Formula & Space group & Method & Result \\
\hline
YTaO$_{4}$ (yttrium orthotantalate) & P2$_{1}$/c & r2SCAN meta-GGA & F$_{vib}$(50 K) 66 meV atom⁻¹; F$_{vib}$(100 K) 65 meV atom⁻¹; F$_{vib}$(200 K) 55 meV atom⁻¹; F$_{vib}$(298 K) 39 meV atom⁻¹; F$_{vib}$(600 K) -49 meV atom⁻¹; F$_{vib}$(1000 K) -220 meV atom⁻¹ \\
GaRuO$_{4}$ & P2$_{1}$/c & r2SCAN meta-GGA & F$_{vib}$(50 K) 73 meV atom⁻¹; F$_{vib}$(100 K) 72 meV atom⁻¹; F$_{vib}$(200 K) 65 meV atom⁻¹; F$_{vib}$(298 K) 52 meV atom⁻¹; F$_{vib}$(600 K) -24 meV atom⁻¹; F$_{vib}$(1000 K) -179 meV atom⁻¹ \\
orthorhombic-II hafnium(IV) oxide & - & r2SCAN meta-GGA & F$_{vib}$(50 K) 70 meV atom⁻¹; F$_{vib}$(100 K) 68 meV atom⁻¹; F$_{vib}$(200 K) 60 meV atom⁻¹; F$_{vib}$(298 K) 44 meV atom⁻¹; F$_{vib}$(600 K) -39 meV atom⁻¹; F$_{vib}$(1000 K) -204 meV atom⁻¹ \\
Ag$_{2}$BeSiTe$_{4}$ & I$\bar{4}$ & r²SCAN+rVV10 & F$_{vib}$(50 K) 30 meV atom⁻¹; F$_{vib}$(100 K) 23 meV atom⁻¹; F$_{vib}$(200 K) -2 meV atom⁻¹; F$_{vib}$(298 K) -38 meV atom⁻¹; F$_{vib}$(600 K) -190 meV atom⁻¹; F$_{vib}$(1000 K) -450 meV atom⁻¹ \\
MnPS3 & C2/m & r²SCAN+rVV10 & F$_{vib}$(50 K) 48 meV atom⁻¹; F$_{vib}$(100 K) 45 meV atom⁻¹; F$_{vib}$(200 K) 31 meV atom⁻¹; F$_{vib}$(600 K) -102 meV atom⁻¹; F$_{vib}$(1000 K) -305 meV atom⁻¹ \\
MnGa$_{2}$O$_{4}$ (manganese gallium oxide) & I$\bar{4}$ & r²SCAN+U & F$_{vib}$(50 K) 68 meV atom⁻¹; F$_{vib}$(100 K) 66 meV atom⁻¹; F$_{vib}$(200 K) 56 meV atom⁻¹; F$_{vib}$(298 K) 39 meV atom⁻¹; F$_{vib}$(600 K) -49 meV atom⁻¹; F$_{vib}$(1000 K) -222 meV atom⁻¹ \\
Am4OBr6 & P63mc & r²SCAN+rVV10 & F$_{vib}$(50 K) 19 meV atom⁻¹; F$_{vib}$(100 K) 10 meV atom⁻¹; F$_{vib}$(200 K) -21 meV atom⁻¹; F$_{vib}$(298 K) -64 meV atom⁻¹; F$_{vib}$(600 K) -240 meV atom⁻¹; F$_{vib}$(1000 K) -532 meV atom⁻¹ \\
Ca$_{2}$Zr$_{7}$O$_{16}$ & R$\bar{3}$ & r2SCAN meta-GGA & F$_{vib}$(50 K) 66 meV atom⁻¹; F$_{vib}$(100 K) 65 meV atom⁻¹; F$_{vib}$(200 K) 57 meV atom⁻¹; F$_{vib}$(298 K) 42 meV atom⁻¹; F$_{vib}$(600 K) -42 meV atom⁻¹; F$_{vib}$(1000 K) -207 meV atom⁻¹ \\
Sr3CoTi2O9 & P-3m1 & r²SCAN+U & F$_{vib}$(50 K) 60 meV atom⁻¹; F$_{vib}$(100 K) 59 meV atom⁻¹; F$_{vib}$(200 K) 50 meV atom⁻¹; F$_{vib}$(298 K) 32 meV atom⁻¹; F$_{vib}$(600 K) -59 meV atom⁻¹; F$_{vib}$(1000 K) -235 meV atom⁻¹ \\
YAgTe$_{2}$ & P3m1 & r²SCAN+rVV10 & F$_{vib}$(50 K) 17 meV atom⁻¹; F$_{vib}$(100 K) 9 meV atom⁻¹; F$_{vib}$(200 K) -22 meV atom⁻¹; F$_{vib}$(298 K) -65 meV atom⁻¹; F$_{vib}$(600 K) -240 meV atom⁻¹; F$_{vib}$(1000 K) -532 meV atom⁻¹ \\
Sc(NH$_{3}$)Br$_{3}$ & P$\bar{1}$ & r²SCAN+rVV10 & F$_{vib}$(50 K) 141 meV atom⁻¹; F$_{vib}$(100 K) 137 meV atom⁻¹; F$_{vib}$(200 K) 120 meV atom⁻¹; F$_{vib}$(298 K) 96 meV atom⁻¹; F$_{vib}$(600 K) -11 meV atom⁻¹; F$_{vib}$(1000 K) -199 meV atom⁻¹ \\
K$_{2}$AgCaBr$_{5}$ & Cmc2$_{1}$ & r²SCAN+rVV10 & F$_{vib}$(50 K) 17 meV atom⁻¹; F$_{vib}$(100 K) 8 meV atom⁻¹; F$_{vib}$(200 K) -24 meV atom⁻¹; F$_{vib}$(298 K) -67 meV atom⁻¹; F$_{vib}$(600 K) -245 meV atom⁻¹; F$_{vib}$(1000 K) -541 meV atom⁻¹ \\
Ag2CuTaTe4 & P-42m, tetragonal & r²SCAN+rVV10 & F$_{vib}$(50 K) 21 meV atom⁻¹; F$_{vib}$(100 K) 13 meV atom⁻¹; F$_{vib}$(200 K) -15 meV atom⁻¹; F$_{vib}$(298 K) -54 meV atom⁻¹; F$_{vib}$(600 K) -219 meV atom⁻¹; F$_{vib}$(1000 K) -498 meV atom⁻¹ \\
SnSbF$_{5}$ & Cc & r2SCAN meta-GGA & F$_{vib}$(50 K) 38 meV atom⁻¹; F$_{vib}$(100 K) 34 meV atom⁻¹; F$_{vib}$(200 K) 14 meV atom⁻¹; F$_{vib}$(298 K) -15 meV atom⁻¹; F$_{vib}$(600 K) -146 meV atom⁻¹; F$_{vib}$(1000 K) -377 meV atom⁻¹ \\
MnPS$_{4}$ & C2/m & r²SCAN+rVV10 & F$_{vib}$(50 K) 50 meV atom⁻¹; F$_{vib}$(100 K) 49 meV atom⁻¹; F$_{vib}$(200 K) 39 meV atom⁻¹; F$_{vib}$(298 K) 20 meV atom⁻¹; F$_{vib}$(600 K) -76 meV atom⁻¹; F$_{vib}$(1000 K) -262 meV atom⁻¹ \\
Ca5Ge3O11 & P-1 & r2SCAN meta-GGA & F$_{vib}$(50 K) 66 meV atom⁻¹; F$_{vib}$(100 K) 64 meV atom⁻¹; F$_{vib}$(200 K) 55 meV atom⁻¹; F$_{vib}$(298 K) 38 meV atom⁻¹; F$_{vib}$(600 K) -51 meV atom⁻¹; F$_{vib}$(1000 K) -223 meV atom⁻¹ \\
spinel magnesium scandium selenide & - & r2SCAN meta-GGA & F$_{vib}$(50 K) 31 meV atom⁻¹; F$_{vib}$(100 K) 27 meV atom⁻¹; F$_{vib}$(200 K) 8 meV atom⁻¹; F$_{vib}$(298 K) -22 meV atom⁻¹; F$_{vib}$(600 K) -156 meV atom⁻¹; F$_{vib}$(1000 K) -393 meV atom⁻¹ \\
UGeO$_{4}$ & I4$_{1}$/a & r²SCAN+U & F$_{vib}$(50 K) 67 meV atom⁻¹; F$_{vib}$(100 K) 66 meV atom⁻¹; F$_{vib}$(200 K) 56 meV atom⁻¹; F$_{vib}$(298 K) 39 meV atom⁻¹; F$_{vib}$(600 K) -48 meV atom⁻¹; F$_{vib}$(1000 K) -219 meV atom⁻¹ \\
GaSiPS & P3m1 & r²SCAN+rVV10 & F$_{vib}$(50 K) 50 meV atom⁻¹; F$_{vib}$(100 K) 48 meV atom⁻¹; F$_{vib}$(200 K) 36 meV atom⁻¹; F$_{vib}$(298 K) 15 meV atom⁻¹; F$_{vib}$(600 K) -88 meV atom⁻¹; F$_{vib}$(1000 K) -283 meV atom⁻¹ \\
K$_{3}$Tl$_{3}$SnO$_{8}$ & R$\bar{3}$m & r2SCAN meta-GGA & F$_{vib}$(50 K) 48 meV atom⁻¹; F$_{vib}$(100 K) 45 meV atom⁻¹; F$_{vib}$(200 K) 30 meV atom⁻¹; F$_{vib}$(298 K) 7 meV atom⁻¹; F$_{vib}$(600 K) -103 meV atom⁻¹; F$_{vib}$(1000 K) -307 meV atom⁻¹ \\
C$_{2}$H$_{2}$CaO$_{4}$ (calcium methanoate) & P4$_{3}$2$_{1}$2 & r²SCAN+rVV10 & F$_{vib}$(50 K) 146 meV atom⁻¹; F$_{vib}$(100 K) 144 meV atom⁻¹; F$_{vib}$(200 K) 133 meV atom⁻¹; F$_{vib}$(298 K) 116 meV atom⁻¹; F$_{vib}$(600 K) 38 meV atom⁻¹; F$_{vib}$(1000 K) -110 meV atom⁻¹ \\
MnCo$_{4}$Ga$_{5}$ & P4/mmm & r2SCAN meta-GGA & F$_{vib}$(50 K) 35 meV atom⁻¹; F$_{vib}$(100 K) 32 meV atom⁻¹; F$_{vib}$(200 K) 17 meV atom⁻¹; F$_{vib}$(298 K) -9 meV atom⁻¹; F$_{vib}$(600 K) -130 meV atom⁻¹; F$_{vib}$(1000 K) -350 meV atom⁻¹ \\
Cs$_{2}$ZrSe$_{3}$ & Cmcm & r²SCAN+rVV10 & F$_{vib}$(50 K) 18 meV atom⁻¹; F$_{vib}$(100 K) 9 meV atom⁻¹; F$_{vib}$(200 K) -23 meV atom⁻¹; F$_{vib}$(298 K) -67 meV atom⁻¹; F$_{vib}$(600 K) -246 meV atom⁻¹; F$_{vib}$(1000 K) -543 meV atom⁻¹ \\
VSe$_{3}$ & P2$_{1}$/m & r²SCAN+rVV10 & F$_{vib}$(50 K) 31 meV atom⁻¹; F$_{vib}$(100 K) 26 meV atom⁻¹; F$_{vib}$(200 K) 6 meV atom⁻¹; F$_{vib}$(298 K) -25 meV atom⁻¹; F$_{vib}$(600 K) -162 meV atom⁻¹; F$_{vib}$(1000 K) -404 meV atom⁻¹ \\